Calculations on Sr2Ir3Sn (R-3m) with r²SCAN yield an imaginary part of the interband dielectric function at 0.5 eV of 78, an imaginary part of the interband dielectric function at 0.75 eV of 69, an imaginary part of the interband dielectric function at 1 eV of 47, an imaginary part of the interband dielectric function at 1.25 eV of 38, an imaginary part of the interband dielectric function at 1.5 eV of 32 and an imaginary part of the interband dielectric function at 2 eV of 17.
Calculations on Ir2 Ni1 (P-3m1) (+1% uniaxial strain parallel to [11-20]) with HSE yield a min. optical phonon freq. at Γ (imag. as negative) of 93.76 1/cm.